First-principles data

## Li₂SrGeSe₂S₂ in Fmm2, No. 42
AM05 results
cell volume V (32 atoms): 712.1 Å³

## NiZnC₆N₆ in Fm3̄m, No. 225
AM05+U results
conventional cell volume: 1050 Å³
number of atoms in the cell: 56

## CsSr₂NpO₅ in Immm, No. 71
r2SCAN+U results
unit cell volume (18 atoms): 330.5 Å³

## MgCd in Pm-3m
r²SCAN results
unit cell volume: 41.66 Å³
number of formula units Z: 1
volume per atom: 20.83 Å³

## Pd₂Au₂Zn in I4/mmm, No. 139
LDA results
unit cell volume: 147.6 Å³
number of atoms in the cell: 10

## delta-molybdenum mononitride in P6₃mc, No. 186
PBE+D3(BJ) results
unit-cell volume: 157.7 Å³
number of atoms in the cell: 16
volume per atom: 9.858 Å³

## Ni4Ir2In2C in P4/mmm
r²SCAN results
cell volume (9 atoms): 115.6 Å³
volume per atom: 12.85 Å³

## Y₂CuIn in P4/mmm, No. 123
PET-OMAD-S (machine-learned potential) results
volume of the unit cell: 91.34 Å³
number of formula units Z: 1

## K₂CuMnF₈ in P4/m, No. 83
r²SCAN results
unit cell volume (Z = 1): 171.0 Å³
volume per atom: 14.25 Å³

## TaWS4 in P-6m2
PBE+D3(BJ) results
unit cell volume: 108.5 Å³
number of formula units Z: 1

## magnesium telluride in P4₂/mnm, No. 136
r2SCAN+SOC results
cell volume V: 281.3 Å³
number of atoms in the cell: 8

## HfTaC₂ in P4/mmm, No. 123
PBEsol results
cell volume (4 atoms): 46.04 Å³

## Sr₇Cu₄Tc₆O₂₁ in C2/m, No. 12
r2SCAN+U results
volume of the conventional unit cell: 969.0 Å³
number of atoms in the cell: 76
volume per atom: 12.75 Å³

## NaBiSe₂ in R3̄m, No. 166
PBE results
unit-cell volume (hexagonal axes): 331.3 Å³
number of atoms in the cell: 12
volume per atom: 27.61 Å³

## ordered Ge₀.₅Si₀.₅O₂ in C222₁, No. 20
LDA results
conventional cell volume: 317.0 Å³
number of atoms in the cell: 24
volume per atom: 13.21 Å³

## Zn₄Ga₂As₃I₅ in Pmm2, No. 25
r²SCAN results
conventional cell volume (14 atoms): 412.9 Å³

## tetrataenite (FeNi)
PBE+rVV10L results
unit cell volume: 22.30 Å³
number of formula units Z: 1

## CdB2GeO6 in R-3
PBEsol results
unit cell volume (hexagonal axes, 30 atoms): 291.9 Å³

## Ba₂SrHfTi₂O₉ in Cmmm, No. 65
MACE-MPA-0 (machine-learned potential) results
unit-cell volume (30 atoms): 403.1 Å³

## Ba₆Rh₂PBr₃ in C2/m, No. 12
r2SCAN+rVV10 results
cell volume V (24 atoms): 841.9 Å³

## Sr₂HfPbO₆ in P4/mmm, No. 123
MACE-MPA-0 (machine-learned potential) results
unit cell volume: 148.9 Å³
number of formula units Z: 1

## magnesium silicon nitride in R3m, No. 160
LAK results
volume of the conventional unit cell (hexagonal axes): 130.5 Å³
number of formula units Z: 3

## Ti3NbC4 in R-3m
r²SCAN results
volume of the conventional unit cell (hexagonal axes, Z = 3): 250.3 Å³

## TlAg3Se2 in C2/m
r²SCAN results
cell volume (Z = 4): 574.4 Å³

## WSnSe₄ in Pmn2₁, No. 31
rev-vdW-DF2 results
unit cell volume (Z = 2): 294.7 Å³

## Yb₂Al₄O in P6̄m2, No. 187
r²SCAN results
cell volume V (Z = 1): 132.1 Å³

## CsPb₂IF₄ in P4/mmm, No. 123
r²SCAN results
volume of the conventional unit cell (8 atoms): 192.3 Å³

## Ta₄MoC₄ in I4/m, No. 87
r²SCAN results
unit cell volume: 214.2 Å³
number of atoms in the cell: 18

## LaNi₂Zn in P6₃/mmc, No. 194
PBEsol results
cell volume V (Z = 6): 377.6 Å³

## Na2MgZnSb2 in P-4m2
r²SCAN results
conventional cell volume: 158.1 Å³
number of formula units Z: 1

## PbHg2MgTeS3 in P1
PBEsol results
unit cell volume: 220.1 Å³
number of atoms in the cell: 8
volume per atom: 27.51 Å³

## boron monoselenide in Fmm2, No. 42
r2SCAN+rVV10 results
unit-cell volume: 264.0 Å³
number of formula units Z: 8